Computed values

r2SCAN predicts that hexagonal SnTiHf (P-62m) (remark: metallic, and in good metals electrons carry most of the heat) has a bulk over shear modulus of 2.18, a longitudinal sound speed of 4.60 km/s, a transverse sound speed of 2.45 km/s, a mean sound speed of 2.74 km/s, a Debye temperature of 299 K and a minimum lattice thermal conductivity of 0.71 W/(m K). r2SCAN predicts that orthorhombic Ru3Pt2O7 (Cmc2_1) has a largest atomic moment of 0.78 μB, a magnetisation of 0.00 T, a size of the spin polarisation at Fermi level of 0.00 % and a lead of parallel spins over the best other order of -12 meV per magnetic atom. r2SCAN predicts that trigonal AlAu3Sc2 (P-3m1) has a shear modulus of 26.9 GPa, a Young's modulus of 75.2 GPa, a Poisson ratio of 0.40, a density of 10.8 g/cm³, a hydrostatic bulk modulus of 120 GPa and a universal anisotropy index of 1.1. r2SCAN predicts that tetragonal SrRbCl3 (P4/mbm) (remark: doubtful) has a hole mass (harmonic mean over directions) of 1.792 m_e. r2SCAN gives orthorhombic InNb2Hf (Imm2) a volume of 19.7 Å³ per atom. HSE06 gives hexagonal PbCuDy (P6_3mc) a undoped Seebeck coefficient (a, 300 K) of -10 μV/K, a undoped Seebeck coefficient (a, 600 K) of -19 μV/K, a undoped Seebeck coefficient (a, 900 K) of -25 μV/K, a undoped Seebeck coefficient (c, 300 K) of -12 μV/K, a undoped Seebeck coefficient (c, 600 K) of -23 μV/K and a undoped Seebeck coefficient (c, 900 K) of -31 μV/K. r²SCAN+rVV10 gives tetragonal La9CSb5O4 (P4/n) a shear modulus of 32.1 GPa, a Young's modulus of 83.2 GPa, a Poisson ratio of 0.29, a density of 6.16 g/cm³, a hydrostatic bulk modulus of 67.0 GPa and a universal anisotropy index of 0.90. r²SCAN+rVV10 gives the (100) surface of YbNiBi (F-43m) a surface energy of 1.22 J/m².